DFT results

Formula & Symmetry & Case & Theory & r2SCAN molecular adsorption energy of CH4 [eV] \\
\hline
Y2Ge5 & Pmmn & (112) surface & r²SCAN & -0.30 \\